Calculated properties

1. Sc2VO5 (C2): r2SCAN+U stiffness coefficient c11 306 GPa, stiffness coefficient c12 117 GPa, stiffness coefficient c13 126 GPa, stiffness coefficient c22 337 GPa, stiffness coefficient c23 112 GPa, stiffness coefficient c33 300 GPa
2. Pb2Sn3O8 (C2/m): r2SCAN calculated band gap 2.73 eV
3. HgCe3O (310) surface (Pm-3m): r2SCAN+rVV10 surface energy 1.22 J m⁻²
4. CuLaPBr (R-3m): r2SCAN+rVV10 occupation n_5d per La atom 2.0, occupation n_4f per La atom 0.2, centre of gravity of the occupied La 4f states with respect to the top of the valence band -2.02 eV, occupation n_3d per Cu atom 9.7, centre of gravity of the occupied Cu 3d states with respect to the top of the valence band -2.51 eV, occupation n_3p per P atom 4.0
5. Ir6NbTa (P-3m1), m/n superlattice, m = 2, n = 2: PBEsol+DMFT calculated band gap 0.00 eV
6. Ni7YO12 (Im-3): r2SCAN+U yttrium 4d density of states at the Fermi energy per eV per yttrium atom 0.014, nickel 3d density of states at the Fermi energy per eV per nickel atom 0.15, oxygen 2p density of states at the Fermi energy per eV per oxygen atom 0.16
7. Cr4ZnSe8 (F-43m): r2SCAN + spin-orbit coupling m_orb(Cr) for M ∥ a -0.011 μB
8. Pb3Y (Pm-3m): r2SCAN+rVV10, with independent particles imaginary refractive index k of the film at 365 nm 3.20, thin-film refractive index (n) at λ = 365 nm 1.59
9. Bi3In4S10 (P-1), P on S's site, site 2i at 0.37 0.52 0.9, in the growth that favours it most: r2SCAN with HSE06 band edges formation energy in the +3 charge state with the Fermi level at the valence band maximum -0.88 eV, formation energy in the +2 charge state with the Fermi level at the valence band maximum 0.29 eV, formation energy in the +1 charge state with the Fermi level at the valence band maximum 0.50 eV, formation energy in the -1 charge state with the Fermi level at the valence band maximum 1.30 eV
10. Ba2B10O17 (P-1), n-type conduction: r2SCAN + spin-orbit coupling thermoelectric power at 900 K and a carrier density of 1e+18 cm⁻³ -672 uV/K, thermoelectric power at 900 K and a carrier density of 1e+19 cm⁻³ -474 uV/K, thermoelectric power at 900 K and a carrier density of 1e+20 cm⁻³ -282 uV/K, thermoelectric power at 900 K and a carrier density of 1e+21 cm⁻³ -121 uV/K
11. Tb2PdO4 (Cmce): r2SCAN atomic volume 13.3 Å^3/atom
12. SrCaFePbO6 (F-43m): r2SCAN E_f -1.98 eV per atom